Simulation summary

| Formula | Symmetry | Functional | Result |
|---|---|---|---|
| RbNiU2S4 | Cmcm | r²SCAN | mean Bader basin volume (Rb) 24.9 Å³; mean Bader basin volume (Ni) 13.3 Å³; mean Bader basin volume (U) 20.7 Å³; mean Bader basin volume (S) 26.6 Å³ |
| rhombohedral SrNiSn2 | R-3m, rhombohedral | r²SCAN | mean Bader basin volume (Sr) 21.1 Å³; mean Bader basin volume (Ni) 18.2 Å³; mean Bader basin volume (Sn) 30.6 Å³ |
| tetragonal Sc2Ir5AlSi2 | P4/mbm, tetragonal | r²SCAN | mean Bader basin volume (Sc) 9.8 Å³; mean Bader basin volume (Ir) 21.9 Å³; mean Bader basin volume (Al) 5.8 Å³; mean Bader basin volume (Si) 7.9 Å³ |
| monoclinic Hf2IrGa3 | Cm, monoclinic | r²SCAN | mean Bader basin volume (Hf) 14.4 Å³; mean Bader basin volume (Ir) 23.6 Å³; mean Bader basin volume (Ga) 16.4 Å³ |
| SrNiGa | P4/nmm | r²SCAN | mean Bader basin volume (Sr) 23.4 Å³; mean Bader basin volume (Ni) 16.9 Å³; mean Bader basin volume (Ga) 29.0 Å³ |
| tetragonal SrPd4Sn2 | I4/mcm, tetragonal | r²SCAN | mean Bader basin volume (Sr) 19.4 Å³; mean Bader basin volume (Pd) 19.8 Å³; mean Bader basin volume (Sn) 21.5 Å³ |
| tetragonal La2Rh3PtAs4 | P-4m2, tetragonal | r²SCAN | mean Bader basin volume (La) 20.7 Å³; mean Bader basin volume (Rh) 18.2 Å³; mean Bader basin volume (Pt) 21.1 Å³; mean Bader basin volume (As) 17.8 Å³ |
| triclinic Sr5La3Mn4W4O24 | P1, triclinic | r²SCAN+U | mean Bader basin volume (Sr) 15.9 Å³; mean Bader basin volume (La) 17.9 Å³; mean Bader basin volume (Mn) 9.5 Å³; mean Bader basin volume (W) 9.2 Å³; mean Bader basin volume (O) 13.1 Å³ |
| BaSrSnSe4 | Ama2 | r²SCAN+rVV10 | mean Bader basin volume (Ba) 27.2 Å³; mean Bader basin volume (Sr) 21.4 Å³; mean Bader basin volume (Sn) 20.1 Å³; mean Bader basin volume (Se) 38.7 Å³ |
| Cs3Al2As3 | P21/m | r²SCAN+rVV10 | mean Bader basin volume (Cs) 36.7 Å³; mean Bader basin volume (Al) 7.8 Å³; mean Bader basin volume (As) 41.6 Å³ |
| hexagonal AcPt3Zn2 | P6/mmm, hexagonal | r²SCAN | mean Bader basin volume (Ac) 23.3 Å³; mean Bader basin volume (Pt) 21.3 Å³; mean Bader basin volume (Zn) 11.9 Å³ |
| orthorhombic C5H4CuN3O | Pnma, orthorhombic | r²SCAN+rVV10 | mean Bader basin volume (Cu) 12.3 Å³; mean Bader basin volume (C) 9.2 Å³; mean Bader basin volume (O) 19.8 Å³; mean Bader basin volume (N) 13.6 Å³; mean Bader basin volume (H) 5.8 Å³ |
| tetragonal Nb3Rh2Ir | P4/mmm, tetragonal | r²SCAN | mean Bader basin volume (Nb) 13.3 Å³; mean Bader basin volume (Rh) 17.7 Å³; mean Bader basin volume (Ir) 18.9 Å³ |
| tetragonal NbRh3Al2 | P4/mmm, tetragonal | r²SCAN | mean Bader basin volume (Nb) 13.8 Å³; mean Bader basin volume (Rh) 20.2 Å³; mean Bader basin volume (Al) 4.9 Å³ |
| monoclinic Sr2LaInSe4 | P2/m, monoclinic | r²SCAN+rVV10 | mean Bader basin volume (Sr) 19.8 Å³; mean Bader basin volume (La) 22.9 Å³; mean Bader basin volume (In) 27.7 Å³; mean Bader basin volume (Se) 38.4 Å³ |
| cubic MgZr7 | Fm-3m, cubic | r²SCAN | mean Bader basin volume (Mg) 7.1 Å³; mean Bader basin volume (Zr) 25.3 Å³ |